DFT results

Sr2CrSbO6 (space group P21/c) | r²SCAN+U | E above hull 0.0 meV atom⁻¹ | crystallographic density D<sub>x</sub> 6.03 g/cm3 | formation energy with SOC -2.614 eV per atom
EuIrSi<sub>3</sub> (europium iridium silicide) (space group I4mm), (001) facet, terminated by Eu over Si | r2SCAN | electron work function 2.45 eV
YCoNiSi<sub>2</sub> (yttrium cobalt nickel silicide) (space group I-4m2) | r²SCAN + spin-orbit coupling | Co orbital moment for magnetization along the c axis 0.039 μ_B | Ni orbital moment for magnetization along the c axis 0.015 μ_B | Ni orbital magnetic moment (spin quantization axis along a) 0.005 μ_B
Li<sub>2</sub>InAlSe<sub>4</sub> (lithium indium aluminum selenide) (space group I-4) | HSE06 | lowest Γ-point phonon frequency excluding acoustic modes (imaginary reported as negative) 72.97 cm^-1
Fm-3m Ag(111) on P-3m1 MgBr2(0001) | r²SCAN+rVV10 (remark: this method failed a lab check: work of separation) | work of separation 0.313 J/m^2
LaAuZn<sub>2</sub>Si (lanthanum gold zinc silicide) (space group Imm2) | r2SCAN | formation energy -0.60 eV per atom
Ir-Ni compound IrNi<sub>5</sub> (space group Cmmm), under biaxial strain of -0.75% in the (010) plane | r²SCAN+rVV10 | N(E) within ~0.2 eV of E<sub>F</sub> 1.132 states/eV per atom | electron spin polarization in an energy window around E<sub>F</sub> -67.58 % | maximum atom-resolved spin moment 0.853 μ_B
indium gallium zinc oxide (space group Cmcm), (001) facet, terminated by half a layer of InO<sub>2</sub> over ZnGaO<sub>2</sub> | r2SCAN | isotropic surface stress f (tensile positive) 0.0 N/m
Sc2WC3 (space group Pbam) | r2SCAN | DOS at E<sub>F</sub> 0.34 per eV per atom
Sr<sub>3</sub>ZnRu<sub>2</sub>O<sub>9</sub> (strontium zinc ruthenium oxide) (space group P2<sub>1</sub>/c) | r2SCAN | electron effective mass along the b axis 3.7 m₀ | effective mass m<sub>n</sub>* for electrons 3° away from the c axis 6.0 m₀ | electron effective mass m* along a direction tilted 3° from the reciprocal axis a* 14 m₀
In<sub>2</sub>GaAlTe<sub>4</sub> (indium gallium aluminum telluride) (space group C2) | HSE06 + spin-orbit coupling | intrinsic carrier density at 600 K 1.4e+17 cm^-3 | intrinsic carrier density at 900 K 2.8e+18 cm^-3
alpha-NaFeO2-type HfSrN<sub>2</sub> | evGW0@r²SCAN | calculated E<sub>g</sub> 0.91 eV